With PBEsol, we obtain for BeZnSiGeAs4 (C2, #5) (chemically ordered, C2) (remark: doubtful) a me* of 0.36 m_0.